{"compound": "ZrHfN2", "space_group": "P4/mmm", "method": "DFT-r2SCAN", "cell volume [Å³]": 47.28, "number of formula units Z": 1}
{"compound": "In2Sr", "space_group": "Imma", "method": "DFT-r2SCAN", "cell volume [Å³]": 358.7, "number of formula units Z": 4, "volume per atom [Å³]": 29.89}
{"compound": "ScBN2", "space_group": "Aem2", "method": "r2SCAN+rVV10", "cell volume (Z = 4) [Å³]": 155.8}
{"compound": "CsErCdSe3", "space_group": "Cmcm", "method": "PET-OMat-S (machine-learned potential)", "cell volume [Å³]": 782.1, "number of atoms in the cell": 24, "volume per atom [Å³]": 32.59}